Simulation summary

* PbMgS2 (space group P3m1): PET-OMat-S (machine-learned potential) unit cell volume 115.6 Å³, number of formula units Z 1
* Al2AsGeK (space group P2/m, no. 10): r2SCAN+rVV10 unit cell volume 240.1 Å³, number of formula units Z 2
* Mo6NiSe8 (space group R-3, no. 148): DFT-PBEsol conventional cell volume (hexagonal axes, Z = 3) 851.7 Å³
* AtTl (space group Fm-3m, no. 225): r2SCAN+rVV10 unit-cell volume 353.7 Å³, number of atoms in the cell 8
* SSeW (space group P-3m1, no. 164): DFT (LDA) unit-cell volume 109.5 Å³, number of formula units Z 2, volume per atom 18.26 Å³
* Cu4NbTi4W3 (space group Fmm2, no. 42): DFT (r2SCAN) volume of the conventional unit cell 709.7 Å³, number of atoms in the cell 48
* Br2ClCs2F3 (space group P3m1, no. 156): hybrid DFT (HSE06) unit cell volume (8 atoms) 288.1 Å³
* AlAs2In3P2 (space group Fmm2, no. 42): PET-OMAD-S+D3(BJ) (machine-learned potential) unit cell volume 787.5 Å³, number of formula units Z 4
* zinc-blende AlP (space group F-43m): PET-OMat-S+D3(BJ) (machine-learned potential) volume of the unit cell (Z = 4) 162.1 Å³
* Al2Nb2Ti3 (space group R-3m, no. 166): PET-OMAD-S (machine-learned potential) volume of the conventional unit cell (hexagonal axes) 348.0 Å³, number of atoms in the cell 21
* ordered Si0.25Ge0.75O2 (space group P1, no. 1): rigid-ion Morse (force field) unit cell volume 235.0 Å³, number of atoms in the cell 12
* Co4Ga3Sn (space group Im-3m, no. 229): r2SCAN+rVV10 cell volume 198.7 Å³, number of formula units Z 2
* Bi2GeZr6 (space group P-62c, no. 190): DFT-PBEsol cell volume 398.9 Å³, number of formula units Z 2, volume per atom 22.16 Å³
* Zr5HfN6 (space group Pmmm): DFT-PBEsol unit cell volume 140.6 Å³, number of atoms in the cell 12
* Br2CdH4O2 (space group C2/m, no. 12): SevenNet-0 (machine-learned potential) volume of the unit cell 326.2 Å³, number of formula units Z 2, volume per atom 18.12 Å³
* Y2S2Te (space group Immm): SevenNet-l3i5 (machine-learned potential) cell volume V 306.6 Å³, number of atoms in the cell 10, volume per atom 30.66 Å³
* As3Rh (space group Im-3, no. 204): r2SCAN+D4 cell volume 607.4 Å³, number of formula units Z 8, volume per atom 18.98 Å³
* AgInMo2O8 (space group C2/c, no. 15): hybrid DFT (HSE06) unit cell volume (Z = 4) 802.1 Å³
* AsCuGa2S2 (space group I-4m2, no. 119): hybrid DFT (HSE06) volume of the conventional unit cell 243.2 Å³, number of atoms in the cell 12
* Zr4Co7Ga (space group R-3m): DFT (r2SCAN) unit-cell volume (hexagonal axes, 36 atoms) 513.4 Å³, volume per atom 14.26 Å³
* Bi2Cr4Te6V3 (space group P-3m1, no. 164): r2SCAN+rVV10 conventional cell volume 352.8 Å³, number of atoms in the cell 15
* ordered PtGe0.5Si0.5 (space group P21/c, no. 14): DFT-PBE unit cell volume 257.9 Å³, number of atoms in the cell 16
* HgPb3Te4 (space group P-43m, no. 215): DFT (LDA) unit cell volume (8 atoms) 343.5 Å³, volume per atom 42.94 Å³
* Al3Ru (space group P63/mmc, no. 194): PET-MAD-S 1.6 (machine-learned potential) cell volume V 121.6 Å³, number of formula units Z 2
* In3GaP4 (space group Cm): MACE-MPA-0 (machine-learned potential) unit cell volume 405.2 Å³, number of atoms in the cell 16, volume per atom 25.32 Å³
* YCu2 (space group Imma): r2SCAN0 unit cell volume (Z = 4) 215.5 Å³
* C5MoSi3W (space group R3m, no. 160): HSE12s unit cell volume (hexagonal axes) 335.7 Å³, number of atoms in the cell 30, volume per atom 11.19 Å³
* CuFe (space group P-6m2, no. 187): DFT (r2SCAN) volume of the unit cell (2 atoms) 23.54 Å³, volume per atom 11.77 Å³
* NdTl (space group P4/mmm, no. 123): DFT-PBE cell volume 59.48 Å³, number of atoms in the cell 2, volume per atom 29.74 Å³
* Ge2Mo2TaTi (space group P4mm, no. 99): DFT-PBEsol conventional cell volume (Z = 1) 94.75 Å³
* B2BaHfO6 (space group R-3, no. 148): hybrid DFT (HSE06) conventional cell volume (hexagonal axes) 393.6 Å³, number of atoms in the cell 30, volume per atom 13.12 Å³
* hambergite (BBe2HO4): DFT-PBEsol unit cell volume (64 atoms) 524.2 Å³